First-principles data

formula, space group, method, result
monoclinic Hf2IrGa3, "Cm, monoclinic", DFT (r2SCAN), nearest neighbours (Ir–Ga) 2.46 Å; nearest neighbours (Ga–Ga) 2.52 Å; nearest neighbours (Hf–Ir) 2.80 Å; nearest neighbours (Hf–Ga) 2.84 Å
triclinic Ta3Se8Br6, "P-1, triclinic", r²SCAN+rVV10, nearest neighbours (Se–Se) 2.35 Å; nearest neighbours (Ta–Br) 2.49 Å; nearest neighbours (Ta–Se) 2.59 Å
rhombohedral Ca2Al3Ge, "R-3m, rhombohedral", DFT (r2SCAN), nearest neighbours (Al–Al) 2.76 Å; nearest neighbours (Al–Ge) 2.84 Å; nearest neighbours (Ca–Ge) 3.24 Å
monoclinic KNaMg2Cl6, "C2/c, monoclinic", r²SCAN+rVV10, nearest neighbours (Mg–Cl) 2.29 Å; nearest neighbours (Na–Cl) 2.70 Å; nearest neighbours (K–Cl) 3.00 Å